Simulation summary

crystal & symmetry & case & method & result \\
\hline
Li$_{2}$VBr$_{2}$Cl$_{2}$ & No. 65 & - & r2SCAN+U & E_above_hull 10 meV/atom; crystal density 3.30 g/cm3 \\
MnRhP$_{2}$ & No. 26 & - & r2SCAN & bulk modulus B 114 GPa \\
rock-salt AgF & Fm-3m & electrons & HSE06 + SOC & absolute Seebeck coefficient S(T = 600 K) at doping level N = 1e+18 cm⁻³ -474 μV K⁻¹; absolute Seebeck coefficient S(T = 600 K) at doping level N = 1e+19 cm⁻³ -279 μV K⁻¹; absolute Seebeck coefficient S(T = 600 K) at doping level N = 1e+20 cm⁻³ -110 μV K⁻¹ \\
HgCdS2 & I-42d & temperature: 300, grain: 50, mass of: Hg, mass: 112.4 & Boltzmann equation in PET-MAD, on a structure that the potential relaxed and DFT didn't, with Hg's mass set to 112.4 & MLIP-BTE ⟨κ$_{l}$⟩ at 300 K with one element assigned a different mass 1.03 W/m·K; κ$_{L}$ along the highest-κ$_{L}$ direction with one element's mass modified (BTE, MLIP, 300 K) 1.11 W/m·K; phonon thermal conductivity κ$_{ph}$ in the lowest-κ direction at 300 K, from the Boltzmann equation with an ML potential and a modified mass for one element 1.00 W/m·K; κ$_{L}$,max/κ$_{L}$,min at 300 K with the mass of one element altered (MLIP, BTE) 1.11; average isotopically pure lattice thermal conductivity at 300 K (BTE, machine-learning potential, atomic mass of one element changed) 1.04 W/m·K; MLIP-BTE average phonon linewidth normalized by frequency at 300 K with mass substitution on one element 6.11 % \\
Pt$_{3}$Al$_{5}$Si & No. 15 & - & r2SCAN & λ$_{dip}$ (reflectance) 410 nm; reflectivity at the dip 22 % \\
NiTi3Sb2(PO4)6 & R3 & - & r2SCAN+U & E_above_hull 62 meV/atom; crystal density 3.54 g/cm3; E$_{form}$ (SOC) -2.464 eV per atom \\
C$_{19}$H$_{13}$IN$_{2}$O$_{2}$ & No. 4 & - & r2SCAN+rVV10 & C 2p orbital occupancy per atom 2.7; VBM-referenced center of mass of the occupied C 2p partial DOS -5.03 eV; H 1s orbital occupancy per atom 0.7; VBM-referenced center of mass of the occupied H 1s partial DOS -5.65 eV; O 2p orbital occupancy per atom 4.6; VBM-referenced center of mass of the occupied O 2p partial DOS -3.81 eV \\
K3Cr3TiO8 & R-3m & - & r2SCAN+U & max. atomic-sphere spin moment m$_{s}$ 2.45 μ_B \\